Sr2BeHfS5 (space group Cmc21) by r²SCAN+SOC -> depth of the split-off band below the valence-band maximum 0.081 eV, spin splitting ΔEVB 17 meV, valence-band spin-splitting coefficient α 0.17 eV Å, energy separation of the spin-split conduction bands 0.00 meV, CB spin-splitting coefficient α 0.06 eV Å
Sr2CaMgSe4 (space group P2/m) by r²SCAN+SOC -> depth of the split-off band below the valence-band maximum 0.40 eV, spin splitting ΔEVB 0.00 meV, valence-band spin-splitting coefficient α 0.00 eV Å, energy separation of the spin-split conduction bands 0.00 meV, CB spin-splitting coefficient α 0.00 eV Å
RbBaRhH6 (space group F-43m) by r²SCAN+SOC -> depth of the split-off band below the valence-band maximum 0.18 eV, spin splitting ΔEVB 0.00 meV, energy separation of the spin-split conduction bands 0.00 meV
Ca3BiP (space group Pm-3m) by r²SCAN+SOC -> depth of the split-off band below the valence-band maximum 1.26 eV, spin splitting ΔEVB 0.00 meV, valence-band spin-splitting coefficient α 0.00 eV Å, energy separation of the spin-split conduction bands 0.00 meV, CB spin-splitting coefficient α 0.00 eV Å
K4PaNb3O12 (space group Im-3m) by r²SCAN+SOC -> depth of the split-off band below the valence-band maximum 0.018 eV, spin splitting ΔEVB 0.00 meV, valence-band spin-splitting coefficient α 0.00 eV Å, conduction-band spin-orbit splitting ΔSO 0.14 eV, energy separation of the spin-split conduction bands 0.00 meV
NaLiY2S4 (space group Imma) by r²SCAN+SOC -> depth of the split-off band below the valence-band maximum 0.10 eV, spin splitting ΔEVB 0.00 meV, valence-band spin-splitting coefficient α 0.00 eV Å, energy separation of the spin-split conduction bands 0.00 meV, CB spin-splitting coefficient α 0.00 eV Å
Cu2CdGeSe3S (space group Cm) by r²SCAN+SOC -> depth of the split-off band below the valence-band maximum 0.082 eV, spin splitting ΔEVB 11 meV, valence-band spin-splitting coefficient α 0.51 eV Å, energy separation of the spin-split conduction bands 5 meV, CB spin-splitting coefficient α 0.58 eV Å
Cu4In3AlSe8 (space group P1) by r²SCAN+SOC -> depth of the split-off band below the valence-band maximum 0.12 eV, spin splitting ΔEVB 0.00 meV, valence-band spin-splitting coefficient α 0.08 eV Å, energy separation of the spin-split conduction bands 0.00 meV, CB spin-splitting coefficient α 0.11 eV Å